Simulation summary

crystal & functional & remark & S$_{vib}$(300 K) [k_B per atom] & zero-point energy [meV atom⁻¹] \\
\hline
amorphous Zn51Sn49 oxide & r²SCAN+rVV10 & a learned potential made the glass & 2.56 & 63.9 \\
a-Sn$_{13}$As$_{16}$Se$_{71}$ (at.%) & r²SCAN+rVV10 & a learned potential made the glass & 5.16 & 24.9 \\
a-Ge$_{19}$Si$_{22}$As$_{29}$Se$_{30}$ (at.%) & r²SCAN+rVV10 & a learned potential made the glass & 4.11 & 35.5 \\
amorphous Co$_{45}$Fe$_{35}$Al$_{10}$B$_{10}$ alloy (at.%) & r²SCAN & a learned potential made the glass & 3.18 & 44.1 \\